Computed values

r2SCAN run on hexagonal zinc monosulfide (remark: doubtful: two programs disagree under PBEsol) finished: lattice thermal conductivity perpendicular to the c axis at 300 K = 37.01 W/m·K; vs measured: ZnS (wurtzite, P63mc): thermal conductivity = 27 W/(m K) (in the basal plane)